Computed values

Q: What does r2SCAN+rVV10 give for MnNa3Pu2Te6 (space group #12)?
A: The E_hull is 30 meV/atom, the cohesive energy of the solid is 3.57 eV per atom, the density of states at the Fermi level is 0.49 per eV per atom, the band value of the electronic specific heat coefficient is 13.9 mJ/(mol K²), the theoretical density is 6.24 g/cm^3 and the spin-orbit-corrected formation energy per atom is -1.119 eV per atom.

Q: What does r2SCAN give for Zr3GeC (space group Cmcm)?
A: The E_hull is 0.0 meV/atom, the cohesive energy of the solid is 6.62 eV per atom, the density of states at the Fermi level is 0.49 per eV per atom, the band value of the electronic specific heat coefficient is 5.80 mJ/(mol K²) and the theoretical density is 6.79 g/cm^3.

Q: What does r2SCAN give for Co3Pt4W2 (space group #12)?
A: The E_hull is 85 meV/atom, the cohesive energy of the solid is 6.02 eV per atom, the density of states at the Fermi level is 0.55 per eV per atom, the band value of the electronic specific heat coefficient is 11.61 mJ/(mol K²), the theoretical density is 17.63 g/cm^3 and the spin-orbit-corrected formation energy per atom is -0.135 eV per atom.

Task: estimate the r2SCAN result for Ga3Zn4 (space group #71).
Answer: E_hull 90 meV/atom, cohesive energy of the solid 1.97 eV per atom, density of states at the Fermi level 0.31 per eV per atom, band value of the electronic specific heat coefficient 5.11 mJ/(mol K²) and theoretical density 7.15 g/cm^3

Task: estimate the r2SCAN result for Au2InGe (space group Pmmn).
Answer: E_hull 44 meV/atom, cohesive energy of the solid 3.38 eV per atom, density of states at the Fermi level 0.29 per eV per atom, band value of the electronic specific heat coefficient 2.72 mJ/(mol K²), theoretical density 11.64 g/cm^3 and spin-orbit-corrected formation energy per atom -0.111 eV per atom

Task: estimate the r2SCAN result for GaLa2NY (space group #123).
Answer: E_hull 108 meV/atom, cohesive energy of the solid 4.90 eV per atom, density of states at the Fermi level 0.42 per eV per atom, band value of the electronic specific heat coefficient 4.90 mJ/(mol K²) and theoretical density 6.09 g/cm^3

Task: estimate the r2SCAN result for Ge3PdY4 (space group #25).
Answer: E_hull 70 meV/atom, cohesive energy of the solid 4.98 eV per atom, density of states at the Fermi level 0.64 per eV per atom, band value of the electronic specific heat coefficient 12.16 mJ/(mol K²) and theoretical density 6.15 g/cm^3

Q: What does r2SCAN give for Ga4Gd2Ge2Rh (space group #139)?
A: The E_hull is 6 meV/atom, the cohesive energy of the solid is 4.32 eV per atom, the density of states at the Fermi level is 0.28 per eV per atom, the band value of the electronic specific heat coefficient is 5.94 mJ/(mol K²) and the theoretical density is 7.95 g/cm^3.

Q: What does r2SCAN give for N3PuW (space group #40)?
A: The E_hull is 0.0 meV/atom, the cohesive energy of the solid is 6.19 eV per atom, the density of states at the Fermi level is 0.09 per eV per atom, the band value of the electronic specific heat coefficient is 1.00 mJ/(mol K²), the theoretical density is 10.25 g/cm^3 and the spin-orbit-corrected formation energy per atom is -1.054 eV per atom.

Q: What does r2SCAN give for CS2Sc4 (space group #65)?
A: The E_hull is 38 meV/atom, the cohesive energy of the solid is 5.72 eV per atom, the density of states at the Fermi level is 0.45 per eV per atom, the band value of the electronic specific heat coefficient is 7.35 mJ/(mol K²) and the theoretical density is 3.30 g/cm^3.

Q: What does r2SCAN+rVV10 give for CrMnTe4 (space group #10)?
A: The E_hull is 0.0 meV/atom, the cohesive energy of the solid is 3.28 eV per atom, the density of states at the Fermi level is 0.32 per eV per atom, the band value of the electronic specific heat coefficient is 4.50 mJ/(mol K²), the theoretical density is 6.50 g/cm^3 and the spin-orbit-corrected formation energy per atom is -0.408 eV per atom.

Task: estimate the r2SCAN result for Al4Mn2Sc (space group #139).
Answer: E_hull 57 meV/atom, cohesive energy of the solid 3.91 eV per atom, density of states at the Fermi level 0.51 per eV per atom, band value of the electronic specific heat coefficient 8.47 mJ/(mol K²) and theoretical density 3.98 g/cm^3

Q: What does r2SCAN give for NiRh6W (space group #12)?
A: The E_hull is 62 meV/atom, the cohesive energy of the solid is 5.75 eV per atom, the density of states at the Fermi level is 1.15 per eV per atom, the band value of the electronic specific heat coefficient is 21.76 mJ/(mol K²), the theoretical density is 13.12 g/cm^3 and the spin-orbit-corrected formation energy per atom is -0.092 eV per atom.

Q: What does r2SCAN give for Cr3Ga (space group #225)?
A: The E_hull is 21 meV/atom, the cohesive energy of the solid is 3.38 eV per atom, the density of states at the Fermi level is 0.16 per eV per atom, the band value of the electronic specific heat coefficient is 1.48 mJ/(mol K²) and the theoretical density is 6.91 g/cm^3.

Task: estimate the r2SCAN+rVV10 result for IrMnSe4 (space group #10).
Answer: E_hull 55 meV/atom, cohesive energy of the solid 4.14 eV per atom, density of states at the Fermi level 0.39 per eV per atom, band value of the electronic specific heat coefficient 5.52 mJ/(mol K²), theoretical density 7.73 g/cm^3 and spin-orbit-corrected formation energy per atom -0.499 eV per atom

Task: estimate the r2SCAN result for Rb2ScTe3O12 (space group R-3m).
Answer: E_hull 6 meV/atom, cohesive energy of the solid 4.19 eV per atom, density of states at the Fermi level 0.30 per eV per atom, band value of the electronic specific heat coefficient 12.8 mJ/(mol K²), theoretical density 4.81 g/cm^3 and spin-orbit-corrected formation energy per atom -1.595 eV per atom

Task: estimate the r2SCAN result for BeRh4Si2 (space group #123).
Answer: E_hull 0.0 meV/atom, cohesive energy of the solid 5.86 eV per atom, density of states at the Fermi level 0.28 per eV per atom, band value of the electronic specific heat coefficient 4.69 mJ/(mol K²) and theoretical density 8.88 g/cm^3

Task: estimate the r2SCAN result for Ni2PdSc3 (space group #123).
Answer: E_hull 2 meV/atom, cohesive energy of the solid 4.86 eV per atom, density of states at the Fermi level 0.62 per eV per atom, band value of the electronic specific heat coefficient 8.76 mJ/(mol K²) and theoretical density 6.08 g/cm^3

Q: What does r2SCAN give for BaMg2Y (space group #123)?
A: The E_hull is 44 meV/atom, the cohesive energy of the solid is 2.44 eV per atom, the density of states at the Fermi level is 0.86 per eV per atom, the band value of the electronic specific heat coefficient is 8.16 mJ/(mol K²) and the theoretical density is 3.37 g/cm^3.

Q: What does r2SCAN give for Ga5Ir4Ni (space group #123)?
A: The E_hull is 26 meV/atom, the cohesive energy of the solid is 5.15 eV per atom, the density of states at the Fermi level is 0.35 per eV per atom, the band value of the electronic specific heat coefficient is 8.3 mJ/(mol K²), the theoretical density is 14.49 g/cm^3 and the spin-orbit-corrected formation energy per atom is -0.391 eV per atom.

Q: What does r2SCAN give for Ni4SiTb (space group #65)?
A: The E_hull is 0.0 meV/atom, the density of states at the Fermi level is 0.59 per eV per atom, the band value of the electronic specific heat coefficient is 8.34 mJ/(mol K²) and the theoretical density is 8.78 g/cm^3.

Task: estimate the r2SCAN+rVV10 result for LiEuSb (space group Pnma).
Answer: E_hull 0.0 meV/atom, cohesive energy of the solid 3.39 eV per atom, density of states at the Fermi level 0.15 per eV per atom, band value of the electronic specific heat coefficient 1.05 mJ/(mol K²), theoretical density 6.07 g/cm^3 and spin-orbit-corrected formation energy per atom -1.118 eV per atom

Q: What does r2SCAN+rVV10 give for Ba7Bi3O2 (space group I4/mmm)?
A: The E_hull is 17 meV/atom, the cohesive energy of the solid is 4.14 eV per atom, the density of states at the Fermi level is 0.38 per eV per atom, the band value of the electronic specific heat coefficient is 10.7 mJ/(mol K²), the theoretical density is 6.44 g/cm^3 and the spin-orbit-corrected formation energy per atom is -1.719 eV per atom.

Task: estimate the r2SCAN result for B6La5Mn2 (space group #166).
Answer: E_hull 16 meV/atom, cohesive energy of the solid 5.23 eV per atom, density of states at the Fermi level 0.57 per eV per atom, band value of the electronic specific heat coefficient 17.6 mJ/(mol K²) and theoretical density 6.22 g/cm^3

Q: What does r2SCAN give for HfPd6V (space group #123)?
A: The E_hull is 3 meV/atom, the cohesive energy of the solid is 5.03 eV per atom, the density of states at the Fermi level is 0.29 per eV per atom, the band value of the electronic specific heat coefficient is 5.44 mJ/(mol K²), the theoretical density is 11.83 g/cm^3 and the spin-orbit-corrected formation energy per atom is -0.575 eV per atom.

Q: What does r2SCAN give for Au5CaMg4 (space group #123)?
A: The E_hull is 15 meV/atom, the cohesive energy of the solid is 3.25 eV per atom, the density of states at the Fermi level is 0.33 per eV per atom, the band value of the electronic specific heat coefficient is 7.8 mJ/(mol K²), the theoretical density is 10 g/cm^3 and the spin-orbit-corrected formation energy per atom is -0.654 eV per atom.

Task: estimate the r2SCAN result for Al2PtRu (space group #123).
Answer: E_hull 29 meV/atom, cohesive energy of the solid 5.77 eV per atom, density of states at the Fermi level 0.20 per eV per atom, band value of the electronic specific heat coefficient 1.84 mJ/(mol K²), theoretical density 10.63 g/cm^3 and spin-orbit-corrected formation energy per atom -0.963 eV per atom

Q: What does r2SCAN give for Rh2ScZr (space group #123)?
A: The E_hull is 36 meV/atom, the cohesive energy of the solid is 6.09 eV per atom, the density of states at the Fermi level is 0.72 per eV per atom, the band value of the electronic specific heat coefficient is 6.76 mJ/(mol K²) and the theoretical density is 8.27 g/cm^3.

Q: What does r2SCAN give for NbNi2Si4Ti (space group #99)?
A: The E_hull is 69 meV/atom, the cohesive energy of the solid is 5.47 eV per atom, the density of states at the Fermi level is 0.41 per eV per atom, the band value of the electronic specific heat coefficient is 7.68 mJ/(mol K²) and the theoretical density is 5.68 g/cm^3.

Task: estimate the r2SCAN result for WRh4Pt4 (space group I4/mmm).
Answer: E_hull 5 meV/atom, cohesive energy of the solid 6.04 eV per atom, density of states at the Fermi level 0.92 per eV per atom, band value of the electronic specific heat coefficient 19.44 mJ/(mol K²), theoretical density 17.45 g/cm^3 and spin-orbit-corrected formation energy per atom -0.198 eV per atom

Q: What does r2SCAN give for CrNi3Te4 (space group #215)?
A: The E_hull is 100 meV/atom, the cohesive energy of the solid is 3.48 eV per atom, the density of states at the Fermi level is 0.66 per eV per atom, the band value of the electronic specific heat coefficient is 12.48 mJ/(mol K²), the theoretical density is 6.74 g/cm^3 and the spin-orbit-corrected formation energy per atom is -0.160 eV per atom.

Task: estimate the r2SCAN result for Bi2CoHf6 (space group #189).
Answer: E_hull 0.0 meV/atom, cohesive energy of the solid 5.54 eV per atom, density of states at the Fermi level 0.55 per eV per atom, band value of the electronic specific heat coefficient 11.79 mJ/(mol K²), theoretical density 13.45 g/cm^3 and spin-orbit-corrected formation energy per atom -0.255 eV per atom